{"formula": "Ba2Zn4Sn3Ge", "sg": "P-4m2", "xc": "DFT-r2SCAN", "volume of the conventional unit cell (10 atoms) [Å³]": 246.6, "volume per atom [Å³]": 24.66}
{"formula": "Os2Rh", "sg": "P63/mmc", "xc": "DFT-r2SCAN", "cell volume (6 atoms) [Å³]": 83.58, "volume per atom [Å³]": 13.93}
{"formula": "PdZrWS6", "sg": "Cm", "xc": "PBE+D3(BJ)", "volume of the unit cell [Å³]": 332.8, "number of formula units Z": 2}
{"formula": "Sr4CaPtPb2", "sg": "Fmmm", "xc": "DFT-r2SCAN", "volume of the unit cell [Å³]": 2228, "number of atoms in the cell": 64, "volume per atom [Å³]": 34.81}
{"formula": "sulfur", "sg": "R-3m", "xc": "r2SCAN+D3(BJ)", "unit-cell volume (hexagonal axes, 6 atoms) [Å³]": 133.7}
{"formula": "rhombohedral perovskite lanthanum aluminate", "xc": "DFT-PBEsol", "unit cell volume (hexagonal axes) [Å³]": 323.7, "number of formula units Z": 6}
{"formula": "In3Ga2P2Bi3", "sg": "C2", "xc": "DFT-r2SCAN", "conventional cell volume (20 atoms) [Å³]": 605.3}
{"formula": "calcium bismuthide", "sg": "P-3m1", "xc": "DFT-HSE06", "remark": "doubtful: it relaxed to a cell whose proportions differ from the given one's by over 8%", "volume of the conventional unit cell (Z = 1) [Å³]": 179.2}